First-principles data

r²SCAN+rVV10 predicts that amorphous 62.6SiO2-25.7ZrO2-11.7B2O3 (mol%) (remark: a learned potential made the glass) has an ε_∞ of 2.60 and an ε(0) of 6.32.